Computed values

[r2SCAN with HSE06 band edges] monoclinic lithium tetrafluoroaurate (LiAuF4) (C2/c), F_i defect: emission width at 300 K (hole capture at charge -1) = 0.56 eV
[r2SCAN with HSE06 band edges] Mg6GeO8 (Fm-3m), Ge on Mg's site (remark: further charges may be stable): emission width at 300 K (hole capture at charge 0) = 0.77 eV
[r2SCAN with HSE06 band edges] Sr2MgWO6 (I4/m), Al on Mg's site (remark: further charges may be stable): emission width at 300 K (hole capture at charge 0) = 0.66 eV
[r2SCAN+rVV10 with HSE06 band edges] orthorhombic InSbS3 (Pnma), V_Sb defect (remark: further charges may be stable): emission width at 300 K (electron capture at charge -2) = 0.32 eV
[HSE06] kesterite copper zinc tin selenide (I-4), Sb_Sn defect: emission width at 300 K (hole capture at charge 0) = 0.26 eV
[r2SCAN with HSE06 band edges] monoclinic GaAl2N3 (Cc), V_Ga defect: emission width at 300 K (electron capture at charge -2) = 0.56 eV
[r2SCAN with HSE06 band edges] tetragonal Cu2MgTiS4 (I-42m), Ni_Mg defect: emission width at 300 K (hole capture at charge -1) = 0.22 eV
[r2SCAN with HSE06 band edges] polar orthorhombic zirconium(IV) oxide, Li_i defect (remark: further charges may be stable): emission width at 300 K (hole capture at charge 0) = 0.61 eV